First-principles data

When K<sub>3</sub>InBr<sub>4</sub> (potassium indium bromide) [I4/mmm, No. 139] is calculated with r2SCAN+rVV10, the calculated smallest direct gap is 2.57 eV.
When orthorhombic NbBiO<sub>4</sub> (300 K) is calculated with r²SCAN, the κ<sub>L</sub> is 2.6 W/(m K), the monoisotopic lattice thermal conductivity is 2.6 W/(m K), the lattice thermal conductivity at a grain size of 100 nm is 2.3 W/(m K), the thermal diffusivity due to phonons is 1.1 mm²/s, the constant-volume volumetric heat capacity ρc_v is 2.34 MJ/(m³ K) and the heat-capacity-weighted anharmonic linewidth (% of frequency) is 3.2.
When the (10-11) face of Mg<sub>3</sub>Sb<sub>2</sub> (magnesium antimonide) [P-3m1, No. 164] is calculated with r²SCAN, the surface formation energy is 0.57 J/m2.
When Mn<sub>2</sub>PbTlSeBr<sub>5</sub> [P2<sub>1</sub>/m, No. 11] is calculated with r2SCAN+U+rVV10, the calculated VBM–CBM gap is 2.14 eV.